DFT results

Sr3PbPoTe3 (space group Pm-3m) was studied in r2SCAN+rVV10, where its total spin moment equals 0.00 μB/formula unit.